{"compound": "Rh4Co4Hg4Al3Ga", "space_group": "P-43m", "method": "SOGGA", "remark": "another spin order may be lower", "net moment [μB/formula unit]": 0.83}
{"compound": "Eu4SrBr10", "space_group": "R-3m", "method": "PBE+U", "remark": "another spin order may be lower", "total magnetic moment [μB/formula unit]": 28.00}
{"compound": "ferrous sulphite (FeSO3)", "space_group": "R-3", "method": "r2SCAN+U", "magnetic moment per formula unit [μB]": 0.00}
{"compound": "NaTlFe2O4", "space_group": "C2", "method": "PBE0", "magnetic moment [μB per formula unit]": 0.00}
{"compound": "yttrium selenide fluoride (YSeF)", "space_group": "I4/m", "method": "r2SCAN", "net magnetic moment [μB per formula unit]": 0.00}
{"compound": "Sc4TaNbCo6", "space_group": "I4/mmm", "method": "HSE12s", "remark": "another spin order may be lower", "net magnetic moment [μB/formula unit]": 4.81}
{"compound": "CoPtCuAl3", "space_group": "Pmm2", "method": "PBEsol", "remark": "another spin order may be lower", "net magnetic moment [μB/formula unit]": 1.36}
{"compound": "CaHg2O3", "space_group": "Cmcm", "method": "r2SCAN", "net magnetic moment [μB per formula unit]": 0.00}